First-principles data

We ran DFT (PBE) on cubic CaZrO3 and found that its unit cell volume is 70.60 Å³, its number of formula units Z is 1 and its volume per atom is 14.12 Å³.

When Sc3Au2Zn in #123 is calculated with HSE06 hybrid DFT, the unit cell volume is 115.8 Å³ and the number of atoms in the cell is 6.

When Y2ScGaN4 in #10 is calculated with DFT (PBEsol), the unit cell volume is 99.11 Å³, the number of formula units Z is 1 and the volume per atom is 12.39 Å³.

We ran DFT-LDA on Tl2SnPbSe3 in Cm and found that its unit cell volume (14 atoms) is 390.3 Å³ and its volume per atom is 27.88 Å³.

When Ti2O3 in #115 is calculated with DFT (PBE), the unit cell volume (5 atoms) is 46.65 Å³.

When LaPdAlN in #129 is calculated with r2SCAN meta-GGA, the unit cell volume is 139.8 Å³ and the number of formula units Z is 2.

When Sr2BiSbO6 in #148 is calculated with r2SCAN meta-GGA, the unit cell volume (hexagonal axes) is 445.1 Å³ and the number of formula units Z is 3.

We ran r2SCAN+rVV10 on KCrVO6 in #2 and found that its unit cell volume is 245.0 Å³, its number of formula units Z is 2 and its volume per atom is 13.61 Å³.

We ran r2SCAN+U+rVV10 on Ba3CrO5 in #140 and found that its unit cell volume is 611.6 Å³ and its number of formula units Z is 4.

We ran HSE06 hybrid DFT on Ba2Br5 in #72 and found that its unit cell volume (28 atoms) is 932.9 Å³.

When PdNbS2 in P63/mmc is calculated with r2SCAN meta-GGA, the unit cell volume is 143.8 Å³ and the number of formula units Z is 2.

When MoCrCN in #160 is calculated with r2SCAN meta-GGA, the unit cell volume (hexagonal axes) is 114.8 Å³ and the number of formula units Z is 3.

We ran r2SCAN+rVV10 on CdSe in P63mc and found that its unit cell volume (8 atoms) is 227.2 Å³.

When TaZrMn4 in #216 is calculated with HSE06 hybrid DFT (remark: doubtful), the unit cell volume (24 atoms) is 410.4 Å³.

We ran PET-OMat-S (machine-learned potential) on BaCoS2 in P4/nmm and found that its unit cell volume is 174.6 Å³, its number of atoms in the cell is 8 and its volume per atom is 21.82 Å³.

We ran r2SCAN+U on Ba2FeZrO6 in #225 and found that its unit cell volume (40 atoms) is 542.4 Å³ and its volume per atom is 13.56 Å³.